First-principles data

compound	space group	case	method	Seebeck coefficient α for a doping density of 1e+18/cm³ at 900 K [μV/K]	Seebeck coefficient α for a doping density of 1e+19/cm³ at 900 K [μV/K]	Seebeck coefficient α for a doping density of 1e+20/cm³ at 900 K [μV/K]
NaCd4P3	R-3m, No. 166	n-type conduction	HSE06 with spin–orbit coupling	-347	-204	-123